DFT results

Q: What does HSE06, as a correction to r²SCAN+rVV10 give for the (100) surface of ErInF6 [Fm-3m] (remark: 4f levels left out)?
A: The E_vac − E_VBM (HSE06) is 12.40 eV and the HSE06 electron affinity of the most stable surface is 4.13 eV.

Q: What does HSE06, as a correction to r²SCAN+rVV10 give for the (110) surface plane of zinc-blende aluminum arsenide?
A: The E_vac − E_VBM (HSE06) is 5.78 eV and the surface EA (HSE06) is 3.71 eV.
Experimentally, AlAs (F-43m) has a surface ionisation energy of 6 eV and a surface electron affinity of 3.5 eV (approximate value).